EuMnO3 (Pnma) by optB86b-vdW → total magnetic moment 3.16 μB per formula unit
LiYSn (P-62m) by r²SCAN → total magnetic moment 0.00 μB per formula unit
ZnAl2B2ON4 (C2/m) by r²SCAN → total magnetic moment 0.00 μB per formula unit
CrN (P6_3/mmc) by r²SCAN → total magnetic moment 0.00 μB per formula unit
Fe3Co3Ga2 (Pmmm) by r²SCAN → total magnetic moment 12.06 μB per formula unit
Be(OH)2 (P-3m1) by r²SCAN+rVV10 → total magnetic moment 0.00 μB per formula unit
TaSeBr (P-1) by r²SCAN → total magnetic moment 0.00 μB per formula unit
tetragonal SrRuO3 (I4/mcm) by GGA-PBEsol → total magnetic moment 1.59 μB per formula unit
Y3ZnSn2 (Pnma) by r²SCAN → total magnetic moment 0.4 μB per formula unit
CsBaI3 (R-3) by GGA-PBE → total magnetic moment 0.00 μB per formula unit
CuNb2MoCo8 (P-4m2) by GGA-PBE (remark: doubtful; another spin order may be lower) → total magnetic moment 9.33 μB per formula unit
KZrS2 (R-3m) by r²SCAN → total magnetic moment 0.00 μB per formula unit